Computed values

Within r2SCAN+U, H2NaO8P2V (C2/c, #15) is found to have a shortest H–O bond length of 0.99 Å, a shortest P–O bond length of 1.52 Å, a shortest V–O bond length of 1.96 Å and a shortest Na–O bond length of 2.38 Å.

Within LDA, Au3In (Pmmn, #59) is found to have an electronic DOS in a window of about ±0.4 eV centered on the Fermi energy of 0.317 states/eV per atom.

IrO2(110)/monolayer ZrNCl was studied in r2SCAN+rVV10 with HSE06 band edges (remark: this method failed a lab check: a barrier's change between two contacts, against spectra), where its electron barrier height equals 1.25 eV and its hole barrier height equals 1.63 eV.

Ca5Ga4In (P4/mmm, #123) was studied in r2SCAN, where its mean atoms-in-molecules (AIM) basin volume for Ca equals 15.0 Å^3, its mean atoms-in-molecules (AIM) basin volume for In equals 39.3 Å^3 and its mean atoms-in-molecules (AIM) basin volume for Ga equals 34.2 Å^3.

Within r2SCAN, LaRu2P (Cmcm) is found to have an E_f of -0.83 eV/atom.

Nd4O7Se3Si2 (I4_1/amd, #141) was studied in r2SCAN, where its √⟨u²⟩ per Cartesian component for Nd at 0 K equals 0.034 Å, its √⟨u²⟩ per Cartesian component for Si at 0 K equals 0.041 Å, its √⟨u²⟩ per Cartesian component for O at 0 K equals 0.056 Å and its √⟨u²⟩ per Cartesian component for Se at 0 K equals 0.043 Å.

Within r2SCAN, V2MnGa (Immm) is found to have a DOS(EF) of 0.89 per eV per atom.

MnRh (Pm-3m) (+2.4% biaxial strain in the (110) plane) was studied in PBEsol+SOC, where its electronic DOS in a window of about ±0.2 eV centered on the Fermi energy equals 0.843 states/eV per atom, its largest on-site spin moment equals 3.487 μB and its highest atom-resolved orbital moment mL in absolute value equals 0.026 μB. Measurements on unstrained MnRh (tetragonal CuAu (L1_0) type, P4/mmm) find an ordered moment of 2.3 μB (for Mn, 77 K, neutron diffraction).

Within r2SCAN, Ag2C2O5 (P1, #1) is found to have an occupation n_4d per Ag atom of 9.9, an occupied Ag 4d band center relative to the valence band maximum of -1.61 eV, an occupation n_2p per C atom of 1.3, an occupied C 2p band center relative to the valence band maximum of -6.89 eV, an occupation n_2p per O atom of 4.5 and an occupied O 2p band center relative to the valence band maximum of -4.39 eV.

C6H10Cl2N2O (P-1, #2) was studied in r2SCAN+rVV10, where its effective mass of holes at 7° to the a-axis equals 1.6 m_e, its hole effective mass at 19° from [1−10] equals 3.4 m_e and its mh* (13° from c*) equals 6.8 m_e.

Within r2SCAN with HSE06 band edges, Nb on Hf's site in Hf3TiO8 (P-1) (site 2i at 0.22 0.79 0.77) is found to have a full width at half maximum of the emission band at 300 K for hole capture at charge 0 of 0.48 eV.

YNbO3 (Pbcn) was studied in r2SCAN, where its computed smallest direct band-gap energy Eg,dir equals 1.67 eV.